First-principles data

We ran SevenNet-0 (machine-learned potential) on rhombohedral LuYAl₂O₆ (R32) and found that its cell volume (hexagonal axes) is 307.0 Å³ and its number of atoms in the cell is 30.

We ran HSE06 on cubic NpSn₃ (Pm3̄m) and found that its cell volume is 104.5 Å³ and its number of formula units Z is 1.